Simulation summary

Crystal, Symmetry, Method, Result
CaPd₂Zn₃, P6/mmm, DFT (PBEsol), unit cell volume (Z = 1) 101.6 Å³
In₂V₂O₇, C2, r2SCAN+U, unit cell volume (Z = 2) 351.6 Å³
SrIrZn, Cmcm, r2SCAN meta-GGA, unit cell volume 254.0 Å³; number of atoms in the cell 12; volume per atom 21.17 Å³
Sn₂CSi, P4̄m2, PET-MAD-S 1.6 (machine-learned potential), unit cell volume 84.71 Å³; number of formula units Z 1
Sc₃Ir₂, P3̄m1, r2SCAN meta-GGA, unit cell volume 97.45 Å³; number of atoms in the cell 5; volume per atom 19.49 Å³
C₂₂H₂₂CoN₄O₆, P1̄, r2SCAN+rVV10, unit cell volume 540.1 Å³; number of formula units Z 1; volume per atom 9.820 Å³
CaBe2Ge2-type NdNi₂As₂, -, r2SCAN meta-GGA, unit cell volume 165.2 Å³; number of atoms in the cell 10
Mo₂NiPt, Pmm2, r2SCAN+SOC, unit cell volume (4 atoms) 56.48 Å³
rock-salt barium oxide, -, DFT (PBEsol), unit cell volume 165.4 Å³; number of atoms in the cell 8
SbNbO4, P4/mmm, SevenNet-0 (machine-learned potential), unit cell volume 69.89 Å³; number of atoms in the cell 6
MgRu2Se5, Pca21, r2SCAN+rVV10, unit cell volume 606.7 Å³; number of atoms in the cell 32
ordered Mg₀.₂₅Zn₀.₇₅Se₀.₅Te₀.₅, P3m1, r2SCAN+D3(BJ), unit cell volume (8 atoms) 210.3 Å³
Ni4PtSe8, C2/m, r2SCAN meta-GGA, unit cell volume 486.2 Å³; number of atoms in the cell 26
YThH₄, P4/mmm, r2SCAN+rVV10, unit cell volume (6 atoms) 75.66 Å³
CaRu₂As₂, I4/mmm, PET-OMAD-S (machine-learned potential), unit cell volume 177.4 Å³; number of atoms in the cell 10; volume per atom 17.74 Å³
MoSb, P-6m2, DFT-LDA, unit cell volume (Z = 1) 38.19 Å³; volume per atom 19.09 Å³